antifluorite Mg₂Sn, Li interstitial, at the defect's most favorable μ limit; r2SCAN with HSE06 band edges; energy of formation for net charge +1 with the electron chemical potential at the VBM: 0.03 eV; energy of formation for net charge 0 with the electron chemical potential at the VBM: 0.23 eV
rhombohedral NaN₃, (10-10)-oriented surface, 7.4 Å thick film; DFT-PBEsol; surface energy per unit area: 0.43 J/m^2
Mn₃Fe₃Ga₂ (Pmmm, No. 47); DFT (r2SCAN); C11: 152 GPa; C12: 125 GPa; C13: 82.8 GPa; C22: 161 GPa; C23: 77.5 GPa; C33: 210 GPa
ScPd₂Sn₂ (Pmmn, No. 59); DFT (r2SCAN); shear modulus G: 32.3 GPa; Young's modulus: 88.1 GPa; transverse contraction ratio: 0.36; density: 8.11 g cm⁻³; K: 107 GPa; universal anisotropy factor AU: 0.57